DFT results

CuC4N2H4Cl2 (C2/m) by r2SCAN+rVV10 -> in-plane electron mass 9.5 mₑ, density of states effective mass for electrons 9.2 mₑ, NC (300 K) 7e+20 cm⁻³, energy separation to the next conduction band of the same spin 0.40 eV, effective mass (holes) 5.7 mₑ, in-plane hole effective mass m*h,∥ 5.9 mₑ
Cu2PuBr8 (C2/m) by r2SCAN+rVV10 -> in-plane electron mass 5.5 mₑ, density of states effective mass for electrons 6.5 mₑ, NC (300 K) 4.1e+20 cm⁻³, energy separation to the next conduction band of the same spin 0.04 eV, absolute energy difference between the majority- and minority-spin conduction band edges 0.50 eV, effective mass (holes) 4.3 mₑ